Simulation summary

When Cd4MgBeSe5Te (Cm, No. 8) is calculated with PET-OMat-S (machine-learned potential), the conventional cell volume (24 atoms) is 675.6 Å³.
When BaPoO3 (P6_3mc, No. 186) is calculated with r2SCAN, the conventional cell volume (10 atoms) is 263.7 Å³.
We ran PBEsol on Sc4InN5 (C2/m, No. 12) and found that its conventional cell volume is 228.6 Å³ and its number of formula units Z is 2.
We ran HSE06 on Rb4Zn7Pb6Sb10 (R3c, No. 161) and found that its conventional cell volume (hexagonal axes) is 5244 Å³ and its number of atoms in the cell is 162.
When Pb2CrTaO6 (R-3, No. 148) is calculated with r2SCAN, the conventional cell volume (hexagonal axes) is 375.3 Å³ and the number of formula units Z is 3.
We ran PET-MAD-S 1.6 (machine-learned potential) on Mg2Cd2ZnSe5 (Imm2, No. 44) and found that its conventional cell volume (20 atoms) is 529.9 Å³.
We ran HSE06 on TaNbAs2Se2 (C2/c, No. 15) and found that its conventional cell volume is 446.8 Å³, its number of atoms in the cell is 24 and its volume per atom is 18.62 Å³.
When GaScIn2N4 (I-4m2, No. 119) is calculated with PET-OMAD-S (machine-learned potential), the conventional cell volume (16 atoms) is 184.6 Å³ and the volume per atom is 11.54 Å³.
We ran r2SCAN+rVV10 on Ti2Ta3C3Br (P-3m1, No. 164) and found that its conventional cell volume is 247.1 Å³ and its number of formula units Z is 2.
We ran PBEsol on CuAlO2 (Pna21) and found that its conventional cell volume (Z = 4) is 174.5 Å³.
We ran PBE on Ta4O5S5 (P-1, No. 2) and found that its conventional cell volume is 334.5 Å³, its number of formula units Z is 1 and its volume per atom is 23.90 Å³.
When Ag3Sn (Pm-3m, No. 221) is calculated with PET-OMAD-S (machine-learned potential), the conventional cell volume is 72.67 Å³ and the number of atoms in the cell is 4.
When Ag8Ga (I4/mmm, No. 139) is calculated with r2SCAN+rVV10, the conventional cell volume (18 atoms) is 302.1 Å³.
When Zr4Ta2Si5 (C2/m, No. 12) is calculated with PBEsol, the conventional cell volume (22 atoms) is 421.0 Å³.
When ThBeGa2B (I4mm) is calculated with r2SCAN, the conventional cell volume (10 atoms) is 152.6 Å³.
We ran r2SCAN+rVV10 on BaInBi (P-3m1) and found that its conventional cell volume is 223.4 Å³, its number of atoms in the cell is 6 and its volume per atom is 37.23 Å³.